cubic GaFeMn2, -2% (001) biaxial strain by PBEsol+SOC -> calculated band gap 0.0 eV
orthorhombic BiSbSe3 (#62) by HSE06 -> calculated band gap 1.3 eV
NiSiB2O6 (#148) by HSE06 -> calculated band gap 5.8 eV
Cs3EuF6 (R-3m) by HSE06 -> calculated band gap 5.2 eV